DFT results

Formula  Symmetry  System  Theory  Remark  Result
BaCa2MgTe4  Cmcm  -  r2SCAN+rVV10  -  energy above the convex hull 46 meV per atom; cohesive energy per atom 4.02 eV/atom; ρ 4.56 g/cc; ΔE_f with SOC -1.697 eV/atom
ScPd5Ge (scandium palladium germanide)  P4/mmm  -  r2SCAN  -  elastic constant C11 226 GPa; elastic constant C12 137 GPa; elastic constant C13 122 GPa; elastic constant C33 233 GPa; elastic constant C44 72.4 GPa; elastic constant C66 91.1 GPa
CaMgNp2O8 (calcium magnesium neptunium oxide)  Cmmm  -  r2SCAN  -  size of the spin moment per neptunium atom with spin-orbit interaction included 0.86 μB
cubic hafnium vanadate  Pa-3  oxygen vacancy (Vac_O), Wyckoff 24d, x = 0.06, y = 0.7, z = 0.41, optimal growth conditions for forming this defect  r2SCAN with HSE06 band edges  further charges may be stable  charge-state +2 formation energy (E_F at the VB maximum) -3.96 eV; charge-state +1 formation energy (E_F at the VB maximum) -0.80 eV
CeHf3O8  P-1  Y on Ce's site, in the growth that favours it most  r2SCAN with HSE06 band edges  -  charge-state +1 formation energy (E_F at the VB maximum) 1.04 eV; charge-state 0 formation energy (E_F at the VB maximum) 1.08 eV; charge-state -1 formation energy (E_F at the VB maximum) 2.01 eV
Te4Sb3AsSe2  Cm  -  rVV10  -  frequency of the lowest Γ-point optical mode (negative values denote imaginary frequencies) 38.81 cm^-1
Rb2NaI3 (rubidium sodium iodide)  Immm  -  r2SCAN+rVV10  -  electron effective mass along a 0.33 m_0; conduction-band effective mass along b 0.34 m_0; electron effective mass m_e* along the c direction 0.34 m_0
BaZn2Si2 (barium zinc silicide)  I4/mmm  -  r2SCAN  -  electron occupation of the 5p subshell per barium atom 6.0; DOS-weighted average of E − E_F over occupied Ba 5p states -13.60 eV; electron occupation of the 3d subshell per zinc atom 10; DOS-weighted average of E − E_F over occupied Zn 3d states -7.68 eV; electron occupation of the 3p subshell per silicon atom 3.8; DOS-weighted average of E − E_F over occupied Si 3p states -3.01 eV
Ti2Si2O7  P-1  double counting: following, bands: r2scan, kelvin: 600  r2SCAN+DMFT at 600 K  -  smaller of the magnetic-ion shares of the valence and conduction band edge states in DMFT, taken as 0 when no gap exists or a wide band sets it 91 %
ScAl4As5 (scandium aluminum arsenide)  I-4  -  PBEsol  -  theoretical E_g^dir 1.780 eV
CdF4 (cadmium fluoride)  C2/m  -  r2SCAN+rVV10  -  energy above the convex hull 79 meV per atom; cohesive energy per atom 2.45 eV/atom; ρ 4.77 g/cc
Er2Co(SO4)2(TeO3)2  P-1  -  r2SCAN+U  -  heat of formation -2.15 eV/atom
CaMg4Au  Pmma  -  r2SCAN  -  electric field gradient V_zz at Ca 1.86 ×10²¹ V/m²; EFG asymmetry (Ca) 0.71; size of the Ca NMR quadrupolar coupling C_Q 1.83 MHz; highest-frequency Ca NQR line 0.371 MHz
PNF2  Cmc21  interstitial fluorine (F_i), under the most favorable growth conditions for the defect  r2SCAN+rVV10 with HSE06 band edges  -  formation energy with the Fermi level at midgap 1.86 eV
PbNbSe2 (lead niobium selenide)  P63/mmc  (0001) surface  r2SCAN  -  E_ads(O) from r2SCAN 1.088 eV; E_ads of OOH (r2SCAN) 3.49 eV; E_ads(O) − E_ads(OOH) (r²SCAN) -2.40 eV
Pt-Au compound Pt5Au  P4/mmm  -  r2SCAN  -  Pt 5d projected DOS at the Fermi level (states/eV per Pt atom) 1.35; Au 5d projected DOS at the Fermi level (states/eV per Au atom) 0.23